Calculated properties

crystal & symmetry & case & theory & ionisation energy of the defect's deepest level with respect to the closer band edge [eV] & acceptor transition level of the dopant relative to the valence-band maximum [eV] \\
\hline
TeSe$_{3}$O & P1 & Sb dopant on a Te site & r2SCAN+rVV10, against HSE06's band edges & 0.11 & 0.11 \\